DFT results

r2SCAN and HSE06 gives Sr4Ru2O9 [P321, no. 150] an ε∞ of 4.22, an ionic dielectric constant ε_ion of 9.43, a refractive index (RI) of 2.05, a n_max − n_min of 0.038, a reflectivity below the band gap of 0.119 and an electronic polarizability αe of 27.0 Å³ per formula unit. r²SCAN predicts that Ca2ZnSnO5 [Cmc2_1, no. 36] has an ε∞ of 3.85, an ionic dielectric constant ε_ion of 8.67, a refractive index (RI) of 1.96, a n_max − n_min of 0.071, a reflectivity below the band gap of 0.105 and an electronic polarizability αe of 13.2 Å³ per formula unit. HSE predicts that AgBiOS [P4/nmm, no. 129] has an ε∞ of 8.87, a refractive index (RI) of 2.98, a n_max − n_min of 0.137, a reflectivity below the band gap of 0.247 and an electronic polarizability αe of 12.4 Å³ per formula unit. r2SCAN and r2SCAN+rVV10 predicts that BaSr2CaS4 [P2/m, no. 10] has an ε∞ of 4.43, an ionic dielectric constant ε_ion of 7.76, a refractive index (RI) of 2.10, a n_max − n_min of 0.004, a reflectivity below the band gap of 0.127 and an electronic polarizability αe of 28.1 Å³ per formula unit. r2SCAN and HSE06 predicts that CaYO2(O2) [Cm, no. 8] has an ε∞ of 3.20, an ionic dielectric constant ε_ion of 5.84, a refractive index (RI) of 1.79, a n_max − n_min of 0.179, a reflectivity below the band gap of 0.080 and an electronic polarizability αe of 8.44 Å³ per formula unit. HSE gives CaAu2(SO4)4 [C2/m, no. 12] an ε∞ of 2.93, a refractive index (RI) of 1.71, a n_max − n_min of 0.374, a reflectivity below the band gap of 0.069 and an electronic polarizability αe of 30.8 Å³ per formula unit. HSE predicts that K3VO3S [P2_1/m, no. 11] has an ε∞ of 2.84, a refractive index (RI) of 1.69, a n_max − n_min of 0.097, a reflectivity below the band gap of 0.065 and an electronic polarizability αe of 15.0 Å³ per formula unit. HSE gives BaAg2MnV2O8 [P-3] an ε∞ of 4.25, a refractive index (RI) of 2.06, a n_max − n_min of 0.014, a reflectivity below the band gap of 0.120 and an electronic polarizability αe of 24.2 Å³ per formula unit. HSE predicts that Ba2Mn(OH)6 [P21/c] has an ε∞ of 2.94, a refractive index (RI) of 1.72, a n_max − n_min of 0.009, a reflectivity below the band gap of 0.069 and an electronic polarizability αe of 15.5 Å³ per formula unit. HSE predicts that ZnFe(CO3)2 [P-1] has an ε∞ of 3.14, a refractive index (RI) of 1.77, a n_max − n_min of 0.223, a reflectivity below the band gap of 0.078 and an electronic polarizability αe of 9.51 Å³ per formula unit. HSE gives BaCdAs2O7 [P-1, no. 2] an ε∞ of 3.11, a refractive index (RI) of 1.76, a n_max − n_min of 0.034, a reflectivity below the band gap of 0.076 and an electronic polarizability αe of 15.9 Å³ per formula unit. HSE predicts that Bi2SF4 [P4_2/mnm, no. 136] has an ε∞ of 6.92, a refractive index (RI) of 2.63, a n_max − n_min of 0.244, a reflectivity below the band gap of 0.202 and an electronic polarizability αe of 16.5 Å³ per formula unit. HSE gives KRhF6 [R-3, no. 148] an ε∞ of 2.55, a refractive index (RI) of 1.60, a n_max − n_min of 0.022, a reflectivity below the band gap of 0.053 and an electronic polarizability αe of 9.33 Å³ per formula unit. r²SCAN predicts that SrYAgS3 [C2/m] has an ε∞ of 5.97, an ionic dielectric constant ε_ion of 10.8, a refractive index (RI) of 2.44, a n_max − n_min of 0.041, a reflectivity below the band gap of 0.176 and an electronic polarizability αe of 20.8 Å³ per formula unit. r²SCAN predicts that La3CuSiS7 [P6_3, no. 173] has an ε∞ of 6.49, an ionic dielectric constant ε_ion of 8.18, a refractive index (RI) of 2.55, a n_max − n_min of 0.056, a reflectivity below the band gap of 0.190 and an electronic polarizability αe of 42.0 Å³ per formula unit. HSE gives AgTiF5 [Immm, no. 71] an ε∞ of 2.48, a refractive index (RI) of 1.57, a n_max − n_min of 0.087, a reflectivity below the band gap of 0.050 and an electronic polarizability αe of 8.69 Å³ per formula unit. HSEsol predicts that CdBe4Te5 [I-4m2, no. 119] has an ε∞ of 7.01, a wavenumber of the lowest optical phonon at the Γ point of 42 cm^-1 and a frequency of the highest optical mode at the Γ point (LO–TO splitting included) of 530 cm^-1. r2SCAN and r2SCAN+rVV10 gives C10H8O6Zn [C2/c, no. 15] an ε∞ of 2.83, an ionic dielectric constant ε_ion of 1.25, a refractive index (RI) of 1.68, a n_max − n_min of 0.268, a reflectivity below the band gap of 0.065 and an electronic polarizability αe of 22.7 Å³ per formula unit. r²SCAN gives ZnSiAsP [I2_12_12_1, no. 24] an ε∞ of 10.2, an ionic dielectric constant ε_ion of 1.71, a refractive index (RI) of 3.19, a n_max − n_min of 0.028, a reflectivity below the band gap of 0.273 and an electronic polarizability αe of 14.5 Å³ per formula unit. r²SCAN gives SrLa2WO7 [P2_1/c, no. 14] an ε∞ of 4.46, an ionic dielectric constant ε_ion of 21.1, a refractive index (RI) of 2.11, a n_max − n_min of 0.037, a reflectivity below the band gap of 0.128 and an electronic polarizability αe of 20.0 Å³ per formula unit. r2SCAN+U+rVV10 and HSE06 gives NiTa2F12 [P-1, no. 2] an ε∞ of 2.28, an ionic dielectric constant ε_ion of 2.98, a refractive index (RI) of 1.51, a n_max − n_min of 0.008, a reflectivity below the band gap of 0.041 and an electronic polarizability αe of 13.8 Å³ per formula unit. r²SCAN predicts that TlSc(SO4)2 [P-3m1, no. 164] (remark: has imaginary modes) has an ε∞ of 2.78, a refractive index (RI) of 1.67, a n_max − n_min of 0.020, a reflectivity below the band gap of 0.063, an electronic polarizability αe of 17.0 Å³ per formula unit and a max. polar LO freq. of 1275 cm^-1. r²SCAN predicts that V3SbO10 [P4/n] has an ε∞ of 6.32. HSE predicts that YInF6 [Fm-3m, no. 225] has an ε∞ of 1.89, a refractive index (RI) of 1.37, a n_max − n_min of 0.000, a reflectivity below the band gap of 0.025 and an electronic polarizability αe of 8.32 Å³ per formula unit. r²SCAN gives NbRhGe [F-43m, no. 216] an ε∞ of 20.4, an ionic dielectric constant ε_ion of 8.78, a refractive index (RI) of 4.52, a n_max − n_min of 0.000, a reflectivity below the band gap of 0.407 and an electronic polarizability αe of 10.8 Å³ per formula unit. r²SCAN gives durangite (NaAl(AsO4)F) an ε∞ of 2.67, an ionic dielectric constant ε_ion of 4.53, a refractive index (RI) of 1.63, a n_max − n_min of 0.034, a reflectivity below the band gap of 0.058 and an electronic polarizability αe of 7.55 Å³ per formula unit. As measured, NaAl(AsO4)F (C2/c) has a refractive index of 1.673 (durangite, natural mineral) and a size of the birefringence of 0.05 (durangite, single crystal, at 589 nm, approximate). r²SCAN gives Ba4CaTi5O15 [P4/mmm] (remark: has imaginary modes) an ε∞ of 5.95, a refractive index (RI) of 2.44, a n_max − n_min of 0.003, a reflectivity below the band gap of 0.175, an electronic polarizability αe of 46.4 Å³ per formula unit and a max. polar LO freq. of 872 cm^-1. r²SCAN predicts that Ca2MgWO6 [P2_1/c, no. 14] has an ε∞ of 4.08, an ionic dielectric constant ε_ion of 15.1, a refractive index (RI) of 2.02, a n_max − n_min of 0.028, a reflectivity below the band gap of 0.114 and an electronic polarizability αe of 14.0 Å³ per formula unit. r2SCAN+U and HSE06 gives BaTb2NiO5 [Immm, no. 71] an ε∞ of 4.15, an ionic dielectric constant ε_ion of 17.9, a refractive index (RI) of 2.04, a n_max − n_min of 0.037, a reflectivity below the band gap of 0.117 and an electronic polarizability αe of 15.2 Å³ per formula unit. r²SCAN predicts that olivine Er2ZnS4 has an ε∞ of 5.50, an ionic dielectric constant ε_ion of 7.76, a refractive index (RI) of 2.34, a n_max − n_min of 0.016, a reflectivity below the band gap of 0.162 and an electronic polarizability αe of 23.4 Å³ per formula unit. r2SCAN+U and HSE06 predicts that Ba2YWO6 [C2/m] has an ε∞ of 4.53, an ionic dielectric constant ε_ion of 25.1, a refractive index (RI) of 2.13, a n_max − n_min of 0.088, a reflectivity below the band gap of 0.130 and an electronic polarizability αe of 19.3 Å³ per formula unit. HSE gives Cu2MnSiS4 [I-42m] an ε∞ of 5.98, a refractive index (RI) of 2.44, a n_max − n_min of 0.026, a reflectivity below the band gap of 0.176 and an electronic polarizability αe of 21.9 Å³ per formula unit.